DFT results

Mg3AgAu2 (P-3m1, trigonal) by r2SCAN => imaginary part of the dielectric constant due to interband transitions at 3 eV 3.0, imaginary part of the dielectric constant due to interband transitions at 5 eV 3.1
LaPS (Pnma) by r2SCAN => imaginary part of the dielectric constant due to interband transitions at 3 eV 5.5, imaginary part of the dielectric constant due to interband transitions at 5 eV 11
La5ZnSe4 (I4/m, tetragonal) by r2SCAN+rVV10 => imaginary part of the dielectric constant due to interband transitions at 3 eV 3.7, imaginary part of the dielectric constant due to interband transitions at 5 eV 6.2
LaNb2N4 (Cmcm, orthorhombic) by r2SCAN => imaginary part of the dielectric constant due to interband transitions at 3 eV 9.1, imaginary part of the dielectric constant due to interband transitions at 5 eV 9.1